DFT results

a Ta₃La/hafnium silicate stack was studied in r²SCAN (remark: a learned potential made the glass), where its work function of the separated electrode equals 2.572 eV and its work of separation W_sep without relaxation equals 1.759 J m-2.
largely disordered Pb3Al on amorphous Al2O3 with 4.5 O/nm² between them was studied in r²SCAN (remark: a learned potential made the glass), where its work function of the separated electrode equals 4.911 eV.
Within r²SCAN, a largely disordered Zn₃Pt/zirconia stack, interfacial oxygen 2 nm⁻² (remark: a learned potential made the glass) is found to have a work function of the separated electrode of 5.029 eV and a work of separation W_sep without relaxation of 2.324 J m-2.
Within r²SCAN, a Tc₃Au/hafnium silicate stack (remark: a learned potential made the glass) is found to have a work function of the separated electrode of 4.55 eV and a work of separation W_sep without relaxation of 0.858 J m-2.
a Be₃Hf/alumina stack was studied in r²SCAN (remark: a learned potential made the glass), where its work function of the separated electrode equals 3.73 eV and its work of separation W_sep without relaxation equals 2.96 J m-2.
a crystalline TaW/zirconia stack, interfacial oxygen 4.5 nm⁻² was studied in r²SCAN (remark: a learned potential made the glass), where its work function of the separated electrode equals 5.101 eV and its work of separation W_sep without relaxation equals 3.037 J m-2.
Within r²SCAN, a crystalline beryllium/zirconia stack, interfacial oxygen 4.5 nm⁻² (remark: a learned potential made the glass) is found to have a work function of the separated electrode of 3.935 eV and a work of separation W_sep without relaxation of 3.293 J m-2.
a crystalline tantalum/hafnium oxide stack was studied in r²SCAN (remark: a learned potential made the glass), where its work function of the separated electrode equals 4.710 eV and its work of separation W_sep without relaxation equals 3.428 J m-2.
Within r²SCAN, a crystalline Nb₃TiN₄/alumina stack, interfacial oxygen 2 nm⁻² (remark: a learned potential made the glass) is found to have a work function of the separated electrode of 4.966 eV and a work of separation W_sep without relaxation of 3.213 J m-2.
Within r²SCAN, a largely disordered NiSr/hafnium oxide stack (remark: a learned potential made the glass) is found to have a work function of the separated electrode of 2.636 eV and a work of separation W_sep without relaxation of 2.832 J m-2.